{"compound": "Al₇Cu", "space_group": "No. 225", "method": "r2SCAN meta-GGA", "Cu 3d PDOS at EF (states/eV/Cu atom)": 0.10, "Al 3p PDOS at EF (states/eV/Al atom)": 0.21}
{"compound": "Hg2BeTe3", "space_group": "Cmc21", "system": "pair: Be Hg", "method": "PET-MAD, in a cluster expansion on structures that the potential relaxed and DFT didn't", "disordering temperature from a cluster expansion fitted to a machine-learning potential [K]": 950, "temperature of complete disorder from a cluster expansion fitted to a machine-learned potential [K]": 970, "antisite fraction at 1000 K from an MLIP-based cluster expansion [%]": 66.5, "ordering energy ΔE_ord (CE trained on ML potential energies) [meV/atom]": 31}
{"compound": "MoY₆O₁₂", "space_group": "No. 148", "system": "point defect Moᵢ", "method": "r2SCAN with HSE06 band edges", "remark": "further charges may be stable", "(3+/2+) CTL above the VBM [eV]": 3.29, "(3+/2+) CTL below the CBM [eV]": 0.35}
{"compound": "Cu3Co4Ru", "space_group": "Cm", "method": "HSEsol", "magnetic moment per atom [Bohr magnetons per atom]": 1.11}
{"compound": "RhPtCu2", "space_group": "R-3m", "method": "r2SCAN meta-GGA", "mean Rh spin magnetic moment including the spin polarization it induces [μB]": 0.39}
{"compound": "LiGaRh4O8", "space_group": "F-43m", "method": "r2SCAN meta-GGA", "VB1–VB2 splitting [eV]": 0.00}
{"compound": "C₈H₁₂I₂N₄Se₂", "space_group": "No. 2", "method": "r2SCAN+rVV10 shifted to the HSE06 gap", "calculated energy difference ΔE (absorption onset minus band gap) [eV]": 0.09, "direct absorption edge (α = 10 μm⁻¹) [eV]": 3.08, "589 nm absorption coefficient due to k-conserving transitions [per μm]": 0.00, "theoretical maximum power conversion efficiency of a 0.5 μm thick solar cell from direct absorption [%]": 3.9}
{"compound": "Sn₂In₃Ba₂", "space_group": "No. 12", "method": "r2SCAN meta-GGA", "unscreened plasma energy of the conduction electrons [eV]": 3.24, "smallest principal value of unscreened ħω_p [eV]": 1.85, "energy of the lowest-lying plasmon [eV]": 10.55, "solar absorptance αs (opaque) [%]": 41, "visible light transmittance of a 10 nm film [%]": 21, "width of the hyperbolic region [eV]": 0.00}
{"compound": "GeTe(11-20) (R3m) grown on BN(0001) (P6₃/mmc)", "method": "r2SCAN+rVV10", "work of separation [J/m^2]": 0.285, "shortest distance across the interface [Å]": 3.52, "interfacial dipole [eV]": 0.208}
{"compound": "Zr₅Sc", "space_group": "No. 189", "method": "r2SCAN meta-GGA", "density of states at the Fermi level [per eV per atom]": 0.64}
{"compound": "ordered Hg₀.₁₂₅Cd₀.₈₇₅Te", "space_group": "No. 216", "system": "point defect Hᵢ", "method": "DD-RSH-CAM", "(+/−) CTL above the VBM [eV]": 1.37, "(+/−) CTL below the CBM [eV]": 0.27}
{"compound": "(100)-oriented InRuSc₂C surface", "space_group": "No. 123", "system": "outermost layer ScRuC, subsurface ScIn", "method": "r2SCAN meta-GGA", "workfunction [eV]": 3.56}
{"compound": "Ga₂RhMn", "space_group": "No. 123", "method": "r2SCAN meta-GGA", "average Bader volume of Mn [Å^3]": 11.4, "average Bader volume of Rh [Å^3]": 17.7, "average Bader volume of Ga [Å^3]": 13.3}
{"compound": "ordered BeS₀.₂Te₀.₈", "space_group": "No. 44", "method": "HSE06 hybrid DFT", "calculated minimum direct energy gap [eV]": 2.269}
{"compound": "(110)-oriented Bi₂O₆S surface", "space_group": "No. 15", "system": "outermost layer Bi, subsurface Bi and 5 O, from the bulk band edges", "method": "r2SCAN meta-GGA", "surface ionization energy [eV]": 5.66}
{"compound": "AuSbO₃", "space_group": "No. 12", "system": "point defect Vac_O, chemical potentials from equilibrium with the compound's decomposition products, position 4i, (x, y, z) = (0.45, 0, 0.68)", "method": "r2SCAN with HSE06 band edges", "remark": "The perfect crystal gains by a distortion that a defect or a carrier set off in another calculation, so it is probably unstable at 0 K, and these numbers are for the undistorted form", "E_form (EF at midgap) [eV]": 2.82}